Simulation summary

HSE06 hybrid DFT gives HfAg4Se4 in I-42m an electronic contribution to the dielectric constant of 6.14, an index of refraction of 2.48, a birefringence of 0.047, an electronic zero-frequency reflectivity R(0) of 0.181 and an α_el of 34.5 Å³ per formula unit.

r²SCAN+U and HSE06 gives MnNiCa3O6 in R-3c an electronic contribution to the dielectric constant of 4.27, an ionic contribution to the dielectric constant of 10.4, an index of refraction of 2.07, a birefringence of 0.163, an electronic zero-frequency reflectivity R(0) of 0.121 and an α_el of 15.7 Å³ per formula unit.